Simulation summary

* cubic Nd6 Pr1 Se8 (Fm-3m, #225): r2SCAN phonon-limited resistivity at 300 K along the most conductive direction (r2SCAN) 43.20 uOhm cm
* V2CAs MAX phase: r2SCAN phonon-limited resistivity at 300 K along the most conductive direction (r2SCAN) 22.08 uOhm cm